TiFeRuAl (F-43m) / DFT-r2SCAN / elastic shear modulus 107 GPa / E 268 GPa / lateral contraction ratio ν 0.25 / mass density 7.20 g/cc / bulk modulus (K) 181 GPa / universal elastic anisotropy index 0.00
AgI6Na (#2), +0.75% (001) biaxial strain / DFT-HSE06 / d_max from I to its first coordination shell 2.720 angstrom / lattice strain perpendicular to the (001) planes -0.912 %